Computed values

formula & space group & system & theory & remark & result & experimental value \\
\hline
Ca2 Hf1 O6 Pb1 & P2$_1$/c & - & DFT (PBEsol) & - & incompressibility 145 GPa & - \\
Ba2 Ca1 F6(013) surface & Immm & terminated by F over 2 F, from the bulk band edges & hybrid DFT (HSE06) & - & surface ionization potential (IP) 8.84 eV & - \\
ordered Cs$_{0.25}$Na$_{0.75}$Li$_3$GeO$_4$ & I4/m & - & DFT (r2SCAN) & - & conduction-band density-of-states effective mass 0.50 m₀; effective density of states at the conduction band edge at room temperature 9e+18 cm^-3; energy separation to the next conduction band 1.51 eV; m$_h$* 4.4 m₀; effective hole mass for density of states calculations 5.6 m₀; VB effective density of states at room temperature 3.3e+20 cm^-3 & - \\
Ge1 Os1 Sc1(10$\bar{1}$0) surface & P$\bar{6}$2m & film thickness 12.0 Å & DFT (PBEsol) & - & DOS near E$_F$ (about ±0.2 eV) 0.508 states/eV per atom & - \\
BN & F-43m & -0.5% biaxial strain in the (111) plane & DFT (PBEsol) & - & lowest optical-branch frequency at the BZ center (negative for an imaginary mode) 1049 cm^-1; mean phonon thermal conductivity κ$_{ph}$ at a temperature of 300 K 905.6 W/mK; lattice contribution to the thermal conductivity normal to the c axis at room temperature 902.8 W/mK; lattice thermal conductivity κ$_L$ along c at room temperature 911.2 W/mK; isotopically pure lattice thermal conductivity κ$_{pure}$ at room temperature, averaged over x, y and z 1886 W/mK & unstrained BN (cubic, F-43m): thermal conductivity 6 W/(cm K) (polycrystal); unstrained BN (zinc blende, F-43m): thermal conductivity 7.4 W/(cm K) (300 K, highest experimentally achieved); unstrained BN (zincblende, F-43m): thermal conductivity 7.4 W/(cm K) \\
Fe1 H4 K1 O14 P4 & P$\bar{1}$ & - & r2SCAN+U+rVV10 & - & E above hull 0.0 meV/atom; calculated density 2.76 g/cm^3 & - \\
Zn & C2/m & - & DFT (r2SCAN) & - & elastic tensor component C$_{11}$ 81.2 GPa; elastic tensor component C$_{12}$ 47.8 GPa; elastic tensor component C$_{13}$ 71.6 GPa; elastic tensor component C$_{22}$ 185 GPa; elastic tensor component C$_{23}$ 72.5 GPa; elastic tensor component C$_{33}$ 144 GPa & - \\
SbO(SO4) & P-1 & (010) surface, ending in O over S and O & DFT (r2SCAN) & - & displacement of surface oxygen atoms away from the middle of the slab -0.26 Å & - \\
O3 Pb2 & Cmcm & free holes & r2SCAN with spin–orbit coupling & The undoped crystal's own electrons and holes change the coefficient by 10 μV/K or more up to 10¹⁸ per cm³ at 900 K, and the second set's often at heavier doping and lower temperature too. Those values hang on the gap, and on giving electrons and holes the same relaxation time. r2SCAN usually makes a gap too narrow. HSE06 gives these bands a gap of 1.86 eV & Seebeck coefficient (1e+18 cm⁻³ doping, 600 K) 783 uV/K; Seebeck coefficient (1e+19 cm⁻³ doping, 600 K) 584 uV/K; Seebeck coefficient (1e+20 cm⁻³ doping, 600 K) 388 uV/K; Seebeck coefficient (1e+21 cm⁻³ doping, 600 K) 203 uV/K & - \\
CsAu2F7 & C2/c & (001) surface, 9.4 Å film & hybrid DFT (HSE06) & - & computed energy gap 4.15 eV & - \\
Cs2NpF8 & I4/mmm & - & DFT (r2SCAN) & - & magnetization 0.042 T & - \\
Ti3HfCN3 & P4/mmm & +1.5% uniaxial strain along [110] & DFT (PBEsol) & - & computed energy gap 0.00 eV & - \\
Pd1 Sc1 Sn1 & P$\bar{6}$2m & - & DFT (r2SCAN) & - & density of states at the Fermi level with spin-orbit coupling 0.29 per eV per atom & - \\
Y2Pt3CuAl4 & P-4m2 & - & DFT (r2SCAN) & - & absorptive part of the interband relative permittivity at 0.5 eV 97; absorptive part of the interband relative permittivity at 0.75 eV 57; absorptive part of the interband relative permittivity at 1 eV 35; absorptive part of the interband relative permittivity at 1.25 eV 24; absorptive part of the interband relative permittivity at 1.5 eV 20; absorptive part of the interband relative permittivity at 2 eV 11 & - \\
Cl6 Ge1 Rb2 Zn1 & R$\bar{3}$ & - & hybrid DFT (HSE06) & - & computed energy gap 2.72 eV & - \\
Cd1 S1 & P4$_2$/mnm & - & r2SCAN+rVV10 & - & vibrational free energy at 50 K 31 meV/atom; vibrational free energy at 100 K 25 meV/atom; vibrational free energy at 200 K 2 meV/atom; vibrational free energy at 298 K -32 meV/atom; vibrational free energy at 600 K -177 meV/atom; vibrational free energy at 1000 K -429 meV/atom & - \\
Au2 Ba3 Ga4 & C2/m & - & DFT (r2SCAN) & - & incompressibility 46 GPa & - \\
Fe1 Ni1 O3 & R3 & 600 K & r2SCAN+U & - & force from third-order IFCs as % of that from second-order IFCs at classical thermal displacements 23; percent of heat-carrying phonon scattering due to four-phonon processes 6; tunnelling contribution as a percentage of thermal conductivity 10 & - \\
Cd1 Pt6 Ti1 & P4/mmm & - & DFT (r2SCAN) & - & ΔE$_f$ -0.64 eV atom⁻¹ & - \\
1T-PtS$_2$ & - & point defect Mn$_\text{Pt}$ & r2SCAN+rVV10 with HSE06 band edges & - & E$_{ZPL}$ (hole capture, initial charge -1) 0.90 eV; d$_{FC}$ (hole capture, initial charge state -1) 0.14 eV; average phonon energy for hole capture in charge state -1 32 meV; peak emission energy E$_{em}$ for hole capture at charge -1 (if radiative) 0.77 eV & - \\
Gd1 Nb1 O6 Ra2 & Fm$\bar{3}$m & - & r2SCAN with spin–orbit coupling & - & total spin magnetisation (μ₀M_spin) 0.51 T & - \\
La3Mg4Ni4 & Immm & - & DFT (r2SCAN) & - & absorptive part of the interband relative permittivity at 0.5 eV 106; absorptive part of the interband relative permittivity at 0.75 eV 65; absorptive part of the interband relative permittivity at 1 eV 44; absorptive part of the interband relative permittivity at 1.25 eV 29; absorptive part of the interband relative permittivity at 1.5 eV 25; absorptive part of the interband relative permittivity at 2 eV 19 & - \\
KSeO2F & P21/m & - & DFT (r2SCAN) & - & incompressibility 21 GPa & - \\
Ca2 Cu1 Ge3 Zn4 & P$\bar{4}$m2 & - & DFT (PBEsol) & - & DOS near E$_F$ (about ±0.4 eV) 0.262 states/eV per atom & - \\
Cu1 Hf1 Si1 & P6$_3$/mmc & - & OFR2 & - & DOS near E$_F$ (about ±0.2 eV) 0.352 states/eV per atom & - \\
Hf1 Mg1 Mo1 O6 & P4$_2$nm & - & DFT (r2SCAN) & - & m$_h$ (∥ ab) 1.9 m₀; hole effective mass along the c axis 2.6 m₀ & - \\
As1 Na3 Ni3 O8 & P$\bar{1}$ & - & r2SCAN+U & - & conduction-band density-of-states effective mass 3.3 m₀; effective density of states at the conduction band edge at room temperature 1.5e+20 cm^-3; energy of the next same-spin conduction band above the lowest conduction band 0.07 eV; exchange splitting between the conduction band minima of the two spin channels 1.71 eV; m$_h$* 2.2 m₀; effective hole mass for density of states calculations 4.0 m₀ & - \\
TiNb2Co4Zn & P4/mmm & - & DFT (PBEsol) & - & V/N 13.0 A^3/atom & - \\
Rh3 Sm1 & P6$_3$/mmc & - & DFT (r2SCAN) & - & V/N 17.4 A^3/atom & - \\
cassiterite (SnO$_2$) & - & point defect Mn$_\text{Sn}$, 1-in-8 replacement & DFT (LDA) & - & net μ$_{spin}$ per cell 3 Bohr magnetons; largest single-site spin moment (m$_{max}$) 2.666 Bohr magnetons & - \\
Al3 Ga1 N3 P1 & Amm2 & P = 3 GPa & DFT (r2SCAN) & - & lowest optical-branch frequency at the BZ center (negative for an imaginary mode) 116.2 cm^-1 & - \\
Ga5 Pt2 Sr1 & Immm & - & DFT (r2SCAN) & - & absorptive part of the interband relative permittivity at 0.5 eV 29; absorptive part of the interband relative permittivity at 0.75 eV 34; absorptive part of the interband relative permittivity at 1 eV 35; absorptive part of the interband relative permittivity at 1.25 eV 33; absorptive part of the interband relative permittivity at 1.5 eV 33; absorptive part of the interband relative permittivity at 2 eV 23 & - \\